crystal  symmetry  functional  visible light transmittance of a 10 nm film [%]  spectral width of the hyperbolic regime [eV]  average interband contribution to Im(ε) in the 800–2500 nm range
AuSc6Se3S2  C2/m, monoclinic  r²SCAN  48  0.00  33
BaSrBiO4  I4mm, tetragonal  r²SCAN  96  1.31  0.00
C22H16AgN2O8S8  P-1, triclinic  r2SCAN+rVV10  93  0.31  0.86
La5NSe4  I4/mmm, tetragonal  r2SCAN+rVV10  81  0.00  11